First-principles data

1. La(SeO4)F (C2/m, #12): r²SCAN shifted to the HSE06 gap refractive index at long wavelengths 1.65, electronic permittivity 2.73, refractive index at 589 nm 1.67, birefringence at long wavelengths 0.043, birefringence at 589 nm 0.045, Abbe number 55
2. Li2NiMn3O8 (P4_332, #212): r²SCAN+U shifted to the HSE06 gap refractive index at long wavelengths 2.30, electronic permittivity 5.27, refractive index at 589 nm 2.42, Abbe number 13, onset of direct absorption at 1 per μm 3.59 eV, computed onset above band gap 0.45 eV
3. PbZr(PO4)2 (C2/m): r²SCAN shifted to the HSE06 gap + SOC refractive index at long wavelengths 1.81, electronic permittivity 3.26, refractive index at 589 nm 1.84, birefringence at long wavelengths 0.069, birefringence at 589 nm 0.075, Abbe number 38
4. MgW2O6 (Pmn2_1, #31): r²SCAN+U shifted to the HSE06 gap refractive index at long wavelengths 2.80, electronic permittivity 7.83, refractive index at 589 nm 2.10, birefringence at long wavelengths 0.337, birefringence at 589 nm 1.240, onset of direct absorption at 1 per μm 0.80 eV
5. LiAsO2 (lithium metaarsenite) (P2_1/c, #14): r²SCAN+rVV10 shifted to the HSE06 gap refractive index at long wavelengths 1.83, electronic permittivity 3.36, refractive index at 589 nm 1.87, birefringence at long wavelengths 0.088, birefringence at 589 nm 0.098, Abbe number 31
6. MgTiPd2Sb2 (I-42d): r²SCAN shifted to the HSE06 gap refractive index at long wavelengths 4.49, electronic permittivity 20.2, refractive index at 589 nm 4.35, birefringence at long wavelengths 0.026, birefringence at 589 nm 0.594, onset of direct absorption at 1 per μm 1.02 eV
7. Sr2P3 (P2_1/c, #14): r²SCAN+rVV10 shifted to the HSE06 gap refractive index at long wavelengths 3.03, electronic permittivity 9.21, refractive index at 589 nm 3.84, birefringence at long wavelengths 0.234, birefringence at 589 nm 0.709, onset of direct absorption at 1 per μm 1.82 eV
8. SrMoSbO6 (P-31c): r²SCAN+U shifted to the HSE06 gap refractive index at long wavelengths 2.05, electronic permittivity 4.20, refractive index at 589 nm 2.20, birefringence at long wavelengths 0.136, birefringence at 589 nm 0.245, onset of direct absorption at 1 per μm 2.13 eV
9. Sr2NpO5(OH) (P1, #1): r²SCAN shifted to the HSE06 gap refractive index at long wavelengths 1.96, electronic permittivity 3.84, refractive index at 589 nm 2.02, birefringence at long wavelengths 0.138, birefringence at 589 nm 0.142, Abbe number 18
10. K5HCl4 (Immm, #71): r²SCAN+rVV10 shifted to the HSE06 gap refractive index at long wavelengths 1.55, electronic permittivity 2.41, refractive index at 589 nm 1.57, birefringence at long wavelengths 0.003, birefringence at 589 nm 0.004, Abbe number 38
11. C12H32Au2Cl8N2O6 (P-1, #2): r²SCAN+rVV10 shifted to the HSE06 gap refractive index at long wavelengths 1.73, electronic permittivity 3.00, refractive index at 589 nm 1.78, birefringence at long wavelengths 0.215, birefringence at 589 nm 0.268, onset of direct absorption at 1 per μm 2.72 eV
12. RbCoRhS3 (P2_1/m, #11): r²SCAN shifted to the HSE06 gap refractive index at long wavelengths 2.72, electronic permittivity 7.39, refractive index at 589 nm 3.26, birefringence at long wavelengths 0.662, birefringence at 589 nm 1.408, onset of direct absorption at 1 per μm 2.25 eV